DFT results

TaW4 (R-3m) by PET-OMAD-S (machine-learned potential) => unit-cell volume (hexagonal axes, 15 atoms) 240.5 Å³